Calculated properties

Al1 Ni6 Zr1 (P4/mmm) was studied in r2SCAN, where its L* (CIELAB colour) equals 83, its CIELAB a* equals 1, its b* (CIELAB color) equals 5 and its metric chroma C*ab equals 6.